| Crystal | Space group | Theory | Remark | Result |
|---|---|---|---|---|
| SnSi$_2$Te$_6$ | #15 | r2SCAN+rVV10 | - | total magnetic moment per formula unit 0.00 μB |
| RuNi$_3$Cu$_4$ | #35 | HISS | another spin order may be lower | net moment 4.79 μB/formula unit |
| B1 NpSe | - | HSE06 hybrid DFT | another spin order may be lower | total spin moment 4.12 μB per formula unit |
| UCr₂Tl₃Te₆ | C2/m, no. 12 | r2SCAN+rVV10 | - | magnetic moment 9.01 μB/formula unit |
| Cs$_2$NaVI$_6$ | #164 | r2SCAN+SOC | another spin order may be lower | net moment 2.03 μB/formula unit |
| scheelite SrWO4 | I41/a | r2SCAN+U | - | magnetic moment per formula unit 0.00 μB |
| CuAu-ordered Ga$_2$SbAs | - | r2SCAN+rVV10 | - | net magnetic moment 0.00 μB per formula unit |
| Hf$_2$Si | #140 | r2SCAN meta-GGA | - | total spin moment per formula unit 0.00 μB |
| Ni$_2$PdAl$_2$ | #139 | r2SCAN meta-GGA | - | magnetic moment 0.00 μB per formula unit |
| Ti$_2$ReNi$_2$Ga | #164 | r2SCAN meta-GGA | - | magnetic moment 0.00 μB/formula unit |
| La$_3$BS$_6$ | #36 | r2SCAN meta-GGA | - | magnetic moment 0.00 μB/formula unit |
| Li$_4$MnVAs$_3$O$_{12}$ | #1 | PBEsol+SOC | another spin order may be lower | magnetic moment 7.00 μB per formula unit |